Calculated properties

HSE predicts that LaCa [R-3m, no. 166] (remark: doubtful: it includes the strain energy of another functional's geometry) has a formation energy from the elements of 0.09 eV/atom.